DFT results

crystal	symmetry	system	method	remark	metastable ε(-2/-3) − E$_{v}$ [eV]
monoclinic HfO$_{2}$	P2$_{1}$/c, monoclinic	N interstitial adjacent to a Ti atom occupying a Hf lattice site	r2SCAN meta-GGA	Ti_Hf–N_i(-3) can rearrange into a lower defect; Ti_Hf–N_i can rearrange into a lower defect	2.16